Calculated properties

[DFT (r2SCAN)] Ag5SbSe4 [Cmc21]: m_h* (∥ a) = 0.45 mₑ, m_h* (∥ c) = 0.98 mₑ, hole effective mass along b = 1.3 mₑ
[r2SCAN+rVV10] Cu3O2Cl2 [P-1]: valence-band hole effective mass at an angle of 4° to a = 1.2 mₑ, hole mass m_h at 18 degrees from [01−1] = 8.5 mₑ, hole effective mass at 15° from the normal to the ab plane = 49 mₑ
[r2SCAN+rVV10] Cd2MgTe3 [Cc]: hole mass m_h at 3 degrees from [101] = 0.66 mₑ, hole mass m_h at 3 degrees from [10−1] = 0.70 mₑ, hole effective mass along b = 0.75 mₑ
[DFT (r2SCAN)] ThAg2F6 [Immm]: m_h* (∥ a) = 3.3 mₑ, hole effective mass along b = 8.9 mₑ
[DFT (r2SCAN)] Li6AsS5At [P1]: m*_h (∥ [111]) = 1.6 mₑ, hole mass m_h at 2 degrees from [1−10] = 2.2 mₑ, hole effective mass at 21° from the normal to the ab plane = 2.8 mₑ
[DFT (r2SCAN)] KCa2ReN4 [Pmn21]: m_h* (∥ a) = 7.2 mₑ, m_h* (∥ c) = 8.1 mₑ, hole effective mass along b = 16 mₑ
[r2SCAN+rVV10] SnTl2Cl2F2 [I4/mmm]: ab-plane hole mass = 0.31 mₑ
[r2SCAN+rVV10] C13H8F2O [C2/c]: hole effective mass along b = 26 mₑ, m_h* (∥ c) = 26 mₑ
[DFT (r2SCAN)] Rb4P2Se6·4H2O [Pnnm]: m_h* (∥ c) = 0.58 mₑ, hole effective mass along b = 2.0 mₑ, m_h* (∥ a) = 6.4 mₑ
[r2SCAN+rVV10] C6H16Cl4N2Pb [P21/c]: m_h* (∥ c) = 0.44 mₑ, hole effective mass along b = 0.47 mₑ
[DFT (r2SCAN)] In3CuP2S2 [P-4m2]: ab-plane hole mass = 1.1 mₑ, m_h* (∥ c) = 1.5 mₑ
[DFT (r2SCAN)] Bi2TlLiO6 [R3]: ab-plane hole mass = 3.0 mₑ, m_h* (∥ c) = 1.4 mₑ
[DFT (r2SCAN)] K2Pb(SeO3)2 [R-3m]: ab-plane hole mass = 2.7 mₑ, m_h* (∥ c) = 7.4 mₑ
[r2SCAN+U+rVV10] VSrNa2Cl6 [R3]: ab-plane hole mass = 24 mₑ, m_h* (∥ c) = 14 mₑ
[DFT (r2SCAN)] OsSrKO4 [I4mm]: ab-plane hole mass = 2.0 mₑ, m_h* (∥ c) = 4.2 mₑ
[DFT (r2SCAN)] ScCm2TaO7 [Imma]: m_h* (∥ a) = 5.8 mₑ, m_h* (∥ c) = 6.6 mₑ, hole effective mass along b = 9.1 mₑ
[r2SCAN+rVV10] BiAgNaRb [P21/m]: valence-band hole effective mass at an angle of 4° to a = 0.98 mₑ, hole effective mass at 4° from the normal to the ab plane = 1.8 mₑ, hole effective mass along b = 2.2 mₑ
[DFT (r2SCAN)] InNaS2 [R-3m]: ab-plane hole mass = 0.68 mₑ, m_h* (∥ c) = 5.8 mₑ
[r2SCAN+rVV10] C12H6F2N2O2 [P-1]: m_h* (2° from b) = 1.6 mₑ, valence-band hole effective mass at an angle of 4° to a = 11 mₑ
[r2SCAN+rVV10] SnGd2I2 [P-3m1]: ab-plane hole mass = 0.63 mₑ, m_h* (∥ c) = 13 mₑ
[r2SCAN+rVV10] NH4Au(SCN)2 [C2/c]: hole effective mass along b = 0.25 mₑ, hole mass m_h at 15 degrees from [10−1] = 2.2 mₑ, hole mass m_h at 4 degrees from [101] = 4.2 mₑ
[r2SCAN+rVV10] Li2SmHoTe4 [P2/m]: hole effective mass along a* = 0.26 mₑ, m_h* (∥ c) = 1.2 mₑ, hole effective mass along b = 1.3 mₑ
[DFT (r2SCAN)] Li4CuOsO6 [C2]: hole effective mass at 19° from the normal to the ab plane = 4.6 mₑ, hole effective mass along b = 5.1 mₑ, valence-band hole effective mass at an angle of 19° to a = 7.2 mₑ
[DFT (r2SCAN)] Lu2BaO4 [Cmcm]: m_h* (∥ c) = 2.3 mₑ, m_h* (∥ a) = 4.8 mₑ, hole effective mass along b = 19 mₑ
[r2SCAN+U] SnNiTeO6 [P-31c]: ab-plane hole mass = 3.5 mₑ, m_h* (∥ c) = 13 mₑ
[DFT (r2SCAN)] Bi2ZnO4 [P42/mbc]: m_h* (∥ c) = 1.7 mₑ
[r2SCAN+rVV10] C7H7Cl2NO2S [P-1]: m_h* (19° from b) = 5.6 mₑ, effective mass of holes at 20° to the bc-plane normal = 8.3 mₑ, hole effective mass at 5° from the normal to the ab plane = 25 mₑ
[r2SCAN+U] VLi5O4F [Cc]: hole effective mass along b = 20 mₑ, hole effective mass along a* = 26 mₑ, m_h* (∥ c) = 46 mₑ
[DFT (r2SCAN)] BaCd(SO4)2 [C2/m]: hole effective mass along b = 2.2 mₑ, effective mass of holes at 5° to the bc-plane normal = 6.7 mₑ, m_h* (5° from c) = 12 mₑ
[DFT (r2SCAN)] KP4N7 [Pnma]: hole effective mass along b = 1.0 mₑ, m_h* (∥ c) = 3.3 mₑ
[DFT (r2SCAN)] LiP4N7 [Pmn21]: m_h* (∥ c) = 1.7 mₑ, hole effective mass along b = 8.3 mₑ, m_h* (∥ a) = 11 mₑ
[r2SCAN+rVV10] KIrCl4 [C2/c]: hole mass m_h at 16 degrees from [10−1] = 12 mₑ, hole mass m_h at 9 degrees from [101] = 17 mₑ, hole effective mass along b = 18 mₑ